YCo3C [Pm-3m] by r2SCAN -> states at the Fermi level per eV per atom of its element (Y 4d) 0.19, states at the Fermi level per eV per atom of its element (Co 3d) 0.43, states at the Fermi level per eV per atom of its element (C 2p) 0.29
Mg4Hf [I4/mmm] by r2SCAN -> plasma frequency 4.94 eV, rms Fermi velocity 6.58 ×10⁵ m/s, resistivity times mean free path 14.1 ×10⁻¹⁶ Ω m², lowest plasma frequency 3.36 eV, highest plasma frequency 5.56 eV, resistivity times mean free path along best axis 11.3 ×10⁻¹⁶ Ω m²